r2SCAN run on Mn2Pt5Cu (I4/mmm) finished: 11 component of the elastic stiffness tensor in Voigt notation = 360 GPa, 12 component of the elastic stiffness tensor in Voigt notation = 115 GPa, 13 component of the elastic stiffness tensor in Voigt notation = 173 GPa, 33 component of the elastic stiffness tensor in Voigt notation = 294 GPa, 44 component of the elastic stiffness tensor in Voigt notation = 119 GPa, 66 component of the elastic stiffness tensor in Voigt notation = 69.5 GPa
r2SCAN run on Na14Cd2O9 (P-3) finished: 15 component of the elastic stiffness tensor in Voigt notation = -2.7 GPa
r2SCAN run on TmAgSe2 (P212121) finished: 11 component of the elastic stiffness tensor in Voigt notation = 84.2 GPa, 12 component of the elastic stiffness tensor in Voigt notation = 39.9 GPa, 13 component of the elastic stiffness tensor in Voigt notation = 46.0 GPa, 22 component of the elastic stiffness tensor in Voigt notation = 86.0 GPa, 23 component of the elastic stiffness tensor in Voigt notation = 50.7 GPa, 33 component of the elastic stiffness tensor in Voigt notation = 103 GPa
r2SCAN+U run on Fe3Ge2O8 (P2_1/c) finished: 46 component of the elastic stiffness tensor in Voigt notation = -0.9 GPa
r2SCAN run on Ti2TaMo2 (R-3m) finished: 11 component of the elastic stiffness tensor in Voigt notation = 270 GPa, 12 component of the elastic stiffness tensor in Voigt notation = 155 GPa, 13 component of the elastic stiffness tensor in Voigt notation = 132 GPa, 33 component of the elastic stiffness tensor in Voigt notation = 280 GPa, 44 component of the elastic stiffness tensor in Voigt notation = 72.2 GPa, 14 component of the elastic stiffness tensor in Voigt notation = 13.4 GPa
r2SCAN run on Ti3AlN (Pm-3m) finished: 11 component of the elastic stiffness tensor in Voigt notation = 189 GPa, 12 component of the elastic stiffness tensor in Voigt notation = 166 GPa, 44 component of the elastic stiffness tensor in Voigt notation = 54.8 GPa
r2SCAN run on CaNi4P3 (P4/mmm) finished: 11 component of the elastic stiffness tensor in Voigt notation = 260 GPa, 12 component of the elastic stiffness tensor in Voigt notation = 79.1 GPa, 13 component of the elastic stiffness tensor in Voigt notation = 95.5 GPa, 33 component of the elastic stiffness tensor in Voigt notation = 248 GPa, 44 component of the elastic stiffness tensor in Voigt notation = 82.0 GPa, 66 component of the elastic stiffness tensor in Voigt notation = 51.9 GPa
r2SCAN run on TiCuZnIn (Pmmm) finished: 11 component of the elastic stiffness tensor in Voigt notation = 160 GPa, 12 component of the elastic stiffness tensor in Voigt notation = 98.2 GPa, 13 component of the elastic stiffness tensor in Voigt notation = 71.6 GPa, 22 component of the elastic stiffness tensor in Voigt notation = 134 GPa, 23 component of the elastic stiffness tensor in Voigt notation = 91.6 GPa, 33 component of the elastic stiffness tensor in Voigt notation = 161 GPa
r2SCAN run on HfZrTiNi2Pd2As4 (Pm) finished: 44 component of the elastic stiffness tensor in Voigt notation = 71.2 GPa, 55 component of the elastic stiffness tensor in Voigt notation = 62.0 GPa, 66 component of the elastic stiffness tensor in Voigt notation = 73.1 GPa, 15 component of the elastic stiffness tensor in Voigt notation = -3.8 GPa, 25 component of the elastic stiffness tensor in Voigt notation = 3.1 GPa, 35 component of the elastic stiffness tensor in Voigt notation = -9.0 GPa
r2SCAN run on La(CN2)Cl (P21/m) finished: 44 component of the elastic stiffness tensor in Voigt notation = 42.3 GPa, 55 component of the elastic stiffness tensor in Voigt notation = 24.9 GPa, 66 component of the elastic stiffness tensor in Voigt notation = 46.2 GPa, 15 component of the elastic stiffness tensor in Voigt notation = -12.2 GPa, 25 component of the elastic stiffness tensor in Voigt notation = 0.7 GPa, 35 component of the elastic stiffness tensor in Voigt notation = -3.6 GPa
r2SCAN run on MgTiIrIn (F-43m) finished: 11 component of the elastic stiffness tensor in Voigt notation = 172 GPa, 12 component of the elastic stiffness tensor in Voigt notation = 134 GPa, 44 component of the elastic stiffness tensor in Voigt notation = 78.9 GPa
r2SCAN+rVV10 run on C4H5AgN4S2 (P-1) finished: 11 component of the elastic stiffness tensor in Voigt notation = 24.6 GPa, 12 component of the elastic stiffness tensor in Voigt notation = 7.4 GPa, 13 component of the elastic stiffness tensor in Voigt notation = 12.1 GPa, 22 component of the elastic stiffness tensor in Voigt notation = 22.9 GPa, 23 component of the elastic stiffness tensor in Voigt notation = 6.9 GPa, 33 component of the elastic stiffness tensor in Voigt notation = 23.3 GPa
r2SCAN+U+rVV10 run on Ag2CoF5 (Pbam) finished: 11 component of the elastic stiffness tensor in Voigt notation = 89.4 GPa, 12 component of the elastic stiffness tensor in Voigt notation = 51.8 GPa, 13 component of the elastic stiffness tensor in Voigt notation = 66.0 GPa, 22 component of the elastic stiffness tensor in Voigt notation = 145 GPa, 23 component of the elastic stiffness tensor in Voigt notation = 91.2 GPa, 33 component of the elastic stiffness tensor in Voigt notation = 153 GPa
r2SCAN run on Ca5Al3 (I4/mcm) finished: 11 component of the elastic stiffness tensor in Voigt notation = 47.9 GPa, 12 component of the elastic stiffness tensor in Voigt notation = 25.1 GPa, 13 component of the elastic stiffness tensor in Voigt notation = 22.8 GPa, 33 component of the elastic stiffness tensor in Voigt notation = 39.3 GPa, 44 component of the elastic stiffness tensor in Voigt notation = 23.9 GPa, 66 component of the elastic stiffness tensor in Voigt notation = 29.6 GPa
r2SCAN+U+rVV10 run on NH4FePO4·H2O (Pc) finished: 44 component of the elastic stiffness tensor in Voigt notation = 15.1 GPa, 55 component of the elastic stiffness tensor in Voigt notation = 20.6 GPa, 66 component of the elastic stiffness tensor in Voigt notation = 22.6 GPa, 15 component of the elastic stiffness tensor in Voigt notation = -10.2 GPa, 25 component of the elastic stiffness tensor in Voigt notation = 0.5 GPa, 35 component of the elastic stiffness tensor in Voigt notation = -1.2 GPa
r2SCAN run on Y5Rh4Ir (P4/mmm) finished: 11 component of the elastic stiffness tensor in Voigt notation = 150 GPa, 12 component of the elastic stiffness tensor in Voigt notation = 112 GPa, 13 component of the elastic stiffness tensor in Voigt notation = 100 GPa, 33 component of the elastic stiffness tensor in Voigt notation = 159 GPa, 44 component of the elastic stiffness tensor in Voigt notation = 40.4 GPa, 66 component of the elastic stiffness tensor in Voigt notation = 42.3 GPa